Simulation summary

strontium gallium oxide (Sr3Ga4O9) (space group P-1), (001) surface, terminated by GaO over O, from the bulk band edges; r²SCAN; surface ionisation energy: 6.27 eV
strontium vanadium fluoride (SrVF6) (space group P-1), (1-10) surface, terminated by F over F and F, from the bulk band edges; HSE; surface ionisation energy: 8.92 eV
ScZrMoO6 (space group P42nm), (110) surface, ending in O over 2 O, from the bulk band edges; HSE; surface ionisation energy: 6.73 eV